Calculated properties

Crystal  Symmetry  Method  Result
monoclinic MoPbSe₃Te  Pm  rev-vdW-DF2  cell volume V (6 atoms) 154.5 Å³
hexagonal CMoNTi  P6̄  GGA-PBEsol  cell volume V (12 atoms) 127.3 Å³